Compound, Space group, Functional, Cell volume [Å³], Number of formula units Z
tetragonal AgBrSSr, P4/nmm, DFT (PBEsol), 198.2, 2
cubic InPd2Zn, Fm-3m, LAK, 271.2, 4